Computed values

CdZnS2 (space group R3m), gap: G0W0 by r²SCAN with the gap of G0W0 from r²SCAN, with independent particles → max. principal optical refractive index extrapolated to zero photon energy 2.28, effective single-oscillator energy 6.8 eV